First-principles data

PbCuIrO5 [C2/c] | r²SCAN | absolute local spin moment on Cu including SOC 0.46 Bohr magnetons | absolute local spin moment on Ir including SOC 0.29 Bohr magnetons
MgHf2Zr2 [Cmcm] | r²SCAN | minimum hafnium–zirconium bond distance d_min 3.10 Å | minimum magnesium–zirconium bond distance d_min 3.16 Å
Rb2LaBiTe4 [#10] | r2SCAN+D4 | volume per atom 40 A^3/atom
a-Al–Si–O–N (36.1 at.% Al, 7.9 at.% Si, 28 at.% O and 28 at.% N) | r2SCAN+rVV10 (remark: a learned potential made the glass) | mass per unit volume 3.11 g cm⁻³